Calculated properties

Compound & Symmetry & Theory & Result \\
\hline
β-zinc(II) oxalate & - & HSE06 hybrid DFT & high-frequency dielectric constant ε_∞ 2.86; index of refraction 1.69; birefringence 0.233; below-gap reflectance 0.066; α_el 6.64 Å³ per formula unit \\
CuAl2O4 & I41/amd & HSE06 hybrid DFT & high-frequency dielectric constant ε_∞ 3.57; index of refraction 1.89; birefringence 0.014; below-gap reflectance 0.095; α_el 7.19 Å³ per formula unit \\
Sr2OTe & P4/nmm & r2SCAN and r2SCAN+rVV10 & high-frequency dielectric constant ε_∞ 4.77; ionic contribution to the dielectric constant 7.26; index of refraction 2.18; birefringence 0.084; below-gap reflectance 0.138; α_el 14.2 Å³ per formula unit \\
SrNi2P2O8 & P-1 & r2SCAN+U and HSE06 & high-frequency dielectric constant ε_∞ 3.02; ionic contribution to the dielectric constant 5.14; index of refraction 1.74; birefringence 0.056; below-gap reflectance 0.073; α_el 14.4 Å³ per formula unit \\
MoLa3O7 & P212121 & r2SCAN+U and HSE06 & high-frequency dielectric constant ε_∞ 4.52; ionic contribution to the dielectric constant 23.3; index of refraction 2.12; birefringence 0.067; below-gap reflectance 0.130; α_el 21.2 Å³ per formula unit \\
WVMg2O6 & P1 & r2SCAN+U and HSE06 & high-frequency dielectric constant ε_∞ 5.18; ionic contribution to the dielectric constant 12.8; index of refraction 2.28; birefringence 0.271; below-gap reflectance 0.152; α_el 14.6 Å³ per formula unit \\
Te2SO7 & Pmn21 & HSE06 hybrid DFT & high-frequency dielectric constant ε_∞ 3.90; index of refraction 1.97; birefringence 0.076; below-gap reflectance 0.107; α_el 16.0 Å³ per formula unit \\
Ru2Lu5O12 & C2/m & r2SCAN and PBEsol+U & high-frequency dielectric constant ε_∞ 6.21; ionic contribution to the dielectric constant 12.1; index of refraction 2.49; birefringence 0.373; below-gap reflectance 0.183; α_el 35.5 Å³ per formula unit \\
RuMgCa2O6 & P21/c & HSE06 hybrid DFT & high-frequency dielectric constant ε_∞ 6.48; index of refraction 2.55; birefringence 0.223; below-gap reflectance 0.190; α_el 17.5 Å³ per formula unit \\
Ba2GeF8 & C2/m & HSE06 hybrid DFT & high-frequency dielectric constant ε_∞ 2.23; index of refraction 1.49; birefringence 0.027; below-gap reflectance 0.039; α_el 11.6 Å³ per formula unit \\
La2Be2O5 (BEL) & C2/c & r2SCAN meta-GGA & high-frequency dielectric constant ε_∞ 4.22; ionic contribution to the dielectric constant 32.6; index of refraction 2.06; birefringence 0.079; below-gap reflectance 0.119; α_el 12.7 Å³ per formula unit \\
Ba2In2O5 & P4/mmm & HSE06 hybrid DFT & high-frequency dielectric constant ε_∞ 4.11; index of refraction 2.03; birefringence 0.111; below-gap reflectance 0.115; α_el 18.0 Å³ per formula unit \\